Computed values

With MS0, we obtain for L12 trinickel aluminide a net magnetic moment per f.u. of 1.01 Bohr magnetons.

Calculations on RhCu3H (P4/mmm) with DFT (r2SCAN) yield a net magnetic moment per f.u. of 0.00 Bohr magnetons.

Calculations on Cr₃Mn₂O₁₂ (P2₁/c) with r2SCAN+U yield a net magnetic moment per f.u. of 0.00 Bohr magnetons.

With r2SCAN+rVV10, we obtain for Rb₂TeSe₂ (Imm2) a net magnetic moment per f.u. of 0.00 Bohr magnetons.